First-principles data

compound  space group  system  functional  mean isomer shift δ with respect to EuF3 [mm/s]
monoclinic Eu5Ru2O12  C2/m  151Eu Mössbauer spectrum  r2SCAN  1.3
Eu5Pb3  I4/mcm  151Eu Mössbauer spectrum  r2SCAN  -8.4
orthorhombic Eu2AuGe3  Fmmm  151Eu Mössbauer spectrum  r2SCAN  -10.3